Calculated properties

With r2SCAN + spin-orbit coupling, we obtain for hexagonal CaCuBi (space group P6_3/mmc) (remark: The undoped crystal's own electrons and holes change the coefficient by 10 μV/K or more up to 10²⁰ per cm³ at 300 K, up to 10²⁰ at 600 K and up to 10²⁰ at 900 K, and the second set's often at heavier doping and lower temperature too. Those values, of which some even have their sign reversed, hang on the overlap, and on giving electrons and holes the same relaxation time. r2SCAN can close a real gap) a thermoelectric power of the undoped crystal at 300 K of -40 μV/K, a thermoelectric power of the undoped crystal at 600 K of -51 μV/K and a thermoelectric power of the undoped crystal at 900 K of -50 μV/K.

Calculations on orthorhombic AuAsSe (space group Pca2_1) with HSE06 + spin-orbit coupling yield a thermoelectric power of the undoped crystal parallel to the a axis at 600 K of 156 μV/K, a thermoelectric power of the undoped crystal parallel to the a axis at 900 K of 160 μV/K, an undoped b-axis Seebeck coefficient at 600 K of -182 μV/K, an undoped b-axis Seebeck coefficient at 900 K of -192 μV/K, an intrinsic Seebeck coefficient along the c axis at 600 K of -313 μV/K and an intrinsic Seebeck coefficient along the c axis at 900 K of -210 μV/K.

With r2SCAN + spin-orbit coupling, we obtain for TlAgSe (space group Pnma) (remark: The undoped crystal's own electrons and holes change the coefficient by 10 μV/K or more up to 10¹⁸ per cm³ at 600 K and up to 10¹⁹ at 900 K, and the second set's often at heavier doping and lower temperature too. Those values, of which some even have their sign reversed, hang on the gap, and on giving electrons and holes the same relaxation time. r2SCAN usually makes a gap too narrow. HSE06 gives these bands a gap of 0.99 eV) a thermoelectric power of the undoped crystal parallel to the a axis at 600 K of -348 μV/K, a thermoelectric power of the undoped crystal parallel to the a axis at 900 K of -193 μV/K, an undoped b-axis Seebeck coefficient at 600 K of -323 μV/K, an undoped b-axis Seebeck coefficient at 900 K of -234 μV/K, an intrinsic Seebeck coefficient along the c axis at 600 K of -240 μV/K and an intrinsic Seebeck coefficient along the c axis at 900 K of -202 μV/K.

Calculations on hexagonal Ti2TlC (space group P6_3/mmc) with r2SCAN + spin-orbit coupling (remark: The undoped crystal's own electrons and holes change the coefficient by 10 μV/K or more up to 10²¹ per cm³ at 300 K, up to 10²¹ at 600 K and up to 10²¹ at 900 K, and the second set's often at heavier doping and lower temperature too. Those values hang on the overlap, and on giving electrons and holes the same relaxation time. r2SCAN can close a real gap. HSE06 gives these bands no gap) yield a thermoelectric power of the undoped crystal parallel to the a axis at 300 K of 12 μV/K, a thermoelectric power of the undoped crystal parallel to the a axis at 600 K of 23 μV/K, a thermoelectric power of the undoped crystal parallel to the a axis at 900 K of 33 μV/K, an intrinsic Seebeck coefficient along the c axis at 300 K of -6 μV/K, an intrinsic Seebeck coefficient along the c axis at 600 K of -8 μV/K and an intrinsic Seebeck coefficient along the c axis at 900 K of -16 μV/K.